{"formula": "triclinic In₃AsS₃", "sg": "P1", "case": "tin-for-arsenic substitution, substituted fraction x = 1/4", "xc": "GGA-PBEsol", "remark": "doubtful", "net spin magnetisation per cell [μ_B]": 0.159, "largest atomic spin magnetic moment [μ_B]": 0.022}
{"formula": "Na6OsO6", "sg": "R-3", "xc": "r²SCAN", "E_above_hull [meV/atom]": 0.0, "atomisation energy per atom [eV per atom]": 3.99, "ρ [g/cm^3]": 4.26, "formation energy per atom including spin-orbit coupling [eV per atom]": -1.558}
{"formula": "C24H23BrO3", "sg": "P1", "xc": "r2SCAN+rVV10", "E_above_hull [meV/atom]": 169, "atomisation energy per atom [eV per atom]": 5.02, "ρ [g/cm^3]": 1.50}
{"formula": "cubic KBa₄Sb₃O₁₂", "sg": "Im3̄m", "xc": "r²SCAN", "electron density-of-states effective mass [m_0]": 0.42, "effective density of states in the conduction band at 300 K [cm^-3]": 6.8e+18, "energy separation to the next conduction band [eV]": 2.43, "mh* [m_0]": 2.4, "effective hole mass for density of states calculations [m_0]": 7.6, "300 K effective density of valence-band states NV [cm^-3]": 5.3e+20}